First-principles data

tetragonal NiScSb2 in #129 was studied in r²SCAN, where its minimum Ni–Sb interatomic distance equals 2.51 Å, its first-neighbor distance r(Sb–Sb) equals 3.01 Å and its minimum Sc–Ni interatomic distance equals 3.02 Å.
hexagonal NbTa2N3 in #190 was studied in HSE06, where its density of states N(E) averaged over approximately E_F ± 0.4 eV equals 0.082 states/eV per atom, its isotropic shear modulus μ (Hill approximation) equals 205.4 GPa, its VRH-averaged elastic modulus E equals 510.0 GPa, its max. Γ phonon freq. (computed cell) equals 698.9 cm-1, its mixing energy relative to TaN and NbN in the P-62m structure equals 0.032 meV atom⁻¹ and its Hill-averaged Poisson ratio equals 0.241.
Within r2SCAN+SOC, cubic Ga3FeBa in #221 is found to have a m_orb(Fe) for M ∥ a of 0.044 Bohr magnetons.
Within r2SCAN+U shifted to the HSE06 gap, orthorhombic Mn3Sr4O10 in #64 is found to have an energy at which direct absorption first reaches 1 per micrometre of 3.79 eV, a calculated absorption edge offset above E_g of 0.01 eV, an energy at which direct absorption first reaches 10 per micrometre of 3.86 eV, a direct absorption coefficient at 589 nm of 0.00 per μm and an ideal solar conversion efficiency of a 0.5 micron thick PV cell without phonon-assisted absorption of 0.3 %.
Within r²SCAN, rhombohedral CrMo2VO6 in #146 is found to have an E_f of -1.95 eV per atom.
A Mo atom occupying a Ti lattice site in anatase titania in #141 was studied in DD-RSH-CAM (remark: further charges may be stable), where its trap level E_t − E_v (+2/+1) equals 3.04 eV and its trap depth E_c − E_t (+2/+1) equals 1.61 eV.
Within r²SCAN, SrMg2Au2Ga2 in R-3m is found to have a Mg quadrupolar coupling constant C_Q (absolute value) of 1.13 MHz, a highest nuclear quadrupole resonance frequency of magnesium of 0.339 MHz, a Ga-site V_zz of 11.5 ×10²¹ V/m², an electric field gradient asymmetry η at the gallium nucleus of 0.00, a Ga quadrupolar coupling constant C_Q (absolute value) of 47.5 MHz and a highest nuclear quadrupole resonance frequency of gallium of 23.7 MHz.
Within r²SCAN, CeCu2Ge2 in I4/mmm is found to have an ε″ (interband, 3 eV) of 13 and an ε″ (interband, 5 eV) of 10.